First-principles data

crystal  space group  functional  unit cell volume [Å³]  number of formula units Z  volume per atom [Å³]
CaIn2P2  P63/mmc  PET-MAD-S 1.6 (machine-learned potential)  249.0  2  24.90